Computed values

La₅AgGa₄ [P4/mmm]
functional: DFT (r2SCAN)
lanthanum 5d density of states at the Fermi energy per eV per lanthanum atom: 0.67
lanthanum 4f density of states at the Fermi energy per eV per lanthanum atom: 0.082
silver 4d density of states at the Fermi energy per eV per silver atom: 0.060
gallium 4s density of states at the Fermi energy per eV per gallium atom: 0.034
gallium 4p density of states at the Fermi energy per eV per gallium atom: 0.34

Zr₂V₂C₃ [C2/m]
functional: DFT (r2SCAN)
calculated bandgap energy: 0.00 eV

Ta₅Mo₄ [I4/mmm], (110) slab, thickness t = 20.4 Å
functional: hybrid DFT (HSE06)
calculated bandgap energy: 0.00 eV

TiAu₂Ga [Fm3̄m]
functional: DFT-LDA
softest optical mode frequency at q = 0 (negative if unstable): 91.18 cm⁻¹

CaYRh2In4 [Amm2]
functional: DFT (r2SCAN)
real part ε_1 of the complex permittivity for 633 nm light: -1.3
imaginary permittivity ε″ at 633 nm: 14

Ca₂InNi₂ [Immm]
functional: DFT-LDA
softest optical mode frequency at q = 0 (negative if unstable): 102.7 cm⁻¹

Bi₂Cu₂O₂TeSe [P4mm]
functional: DFT (r2SCAN)
mean Bader atomic volume of bismuth: 19.5 Å^3
mean Bader atomic volume of copper: 13.7 Å^3
mean Bader atomic volume of oxygen: 12.6 Å^3
mean Bader atomic volume of tellurium: 30.7 Å^3
mean Bader atomic volume of selenium: 25.2 Å^3

Zn₄Ta₂O₉ [P3̄c1]
functional: hybrid DFT (HSE06)
calculated minimum vertical gap between the valence and conduction bands: 4.88 eV
calculated band gap with SOC: 4.77 eV
calculated min. direct gap (incl. SOC): 4.84 eV